DFT results

Formula & Theory & Remark & Gate dielectric density [g/cm3] & Electronic dielectric constant of the gate insulator \\
\hline
amorphous Y$_{0.9}$Ga$_{0.1}$O$_{1.5}$ on ML MoS$_{2}$ & r²SCAN & a learned potential made the glass; this method failed its lab check & 4.953 & 3.749 \\
amorphous Zr0.6Zn0.4O1.6 on Si & r²SCAN & a learned potential made the glass; this method failed its lab check & 5.439 & 4.397 \\
amorphous Si$_{0.7}$Ta$_{0.3}$O$_{1.84}$N$_{0.2}$ on GaN & r²SCAN & a learned potential made the glass & 3.90 & 2.78 \\
amorphous Zr0.8Si0.2O2 on InP & r²SCAN & a learned potential made the glass; this method failed its lab check & 4.483 & 3.846 \\
amorphous Tm2O3 on 4H-SiC & r²SCAN & a learned potential made the glass & 8.942 & 3.737 \\
amorphous Zr$_{0.6}$Nd$_{0.4}$O$_{1.8}$ on GaN & r²SCAN & a learned potential made the glass & 5.872 & 4.274 \\
amorphous Si$_{0.8}$Al$_{0.2}$O$_{1.9}$ on ML WS$_{2}$ & r²SCAN & a learned potential made the glass; this method failed its lab check & 2.261 & 2.173 \\
amorphous La$_{0.8}$Sc$_{0.2}$O$_{1.5}$ on 4H-SiC & r²SCAN & a learned potential made the glass & 5.68 & 4.17 \\
amorphous Y$_{2}$O$_{3}$ on GaN & r²SCAN & a learned potential made the glass & 5.00 & 3.81 \\